r2SCAN run on BiIn3Ti12 [Pmmm] finished: NN Ti–Ti separation = 2.60 Å, nearest-neighbour bond length d(Ti–In) = 2.93 Å, nearest-neighbour bond length d(Ti–Bi) = 2.97 Å
r2SCAN run on Ga2Cu2Ca [I4/mmm] finished: V/N = 18 Å³ per atom
r2SCAN+rVV10 run on YB3O6 [C2/c] finished: V/N = 9 Å³ per atom
r2SCAN run on CrB-type HfAl [Cmcm] finished: V/N = 19 Å³ per atom
r2SCAN+rVV10 run on Fr2Te [P63/mmc], (10-10) surface finished: E_vac − E_VBM = 2.6 eV
HSE06 run on VCa5O6 [C2/m], -1% [010] uniaxial strain (remark: not the ground state) finished: maximum site-projected spin moment = 2.464 μ_B, E_strained − E_unstrained = 0.829 meV atom⁻¹, σ_uniaxial (tensile > 0) = -2.042 GPa
r2SCAN run on In2ZnSr2 [C2/m] finished: ρλ figure of merit along the worst transport axis = 33.6 ×10⁻¹⁶ Ω m²
r2SCAN run on Cu5PtPd4 [P4/mmm] finished: colour parameter L* = 82, CIELAB a* = 0.00, CIE 1976 b* coordinate = 4, chroma in the CIE L*a*b* colour space = 4
r2SCAN run on L12 Fe3Ga [Pm-3m] finished: net magnetization = 1.8 μB per atom
r2SCAN run on Mg6ScY [P4/mmm] finished: average Y Bader charge = 0.95 e, average Sc Bader charge = 0.86 e, average Mg Bader charge = -0.30 e
HSE06 + spin-orbit coupling run on HfSrF6 [P21/c], positive charge carriers (holes) (remark: The holes are so heavy that they may hop rather than move in bands, which the calculation assumes) finished: thermopower at 600 K for a doping level of 1e+18 cm⁻³ = 884 μV K⁻¹, thermopower at 600 K for a doping level of 1e+19 cm⁻³ = 686 μV K⁻¹, thermopower at 600 K for a doping level of 1e+20 cm⁻³ = 488 μV K⁻¹, thermopower at 600 K for a doping level of 1e+21 cm⁻³ = 290 μV K⁻¹
r2SCAN run on PdNiCo4Y6 [I4/mmm], -1.2% [100] uniaxial strain finished: net magnetization = 0.2 μB per atom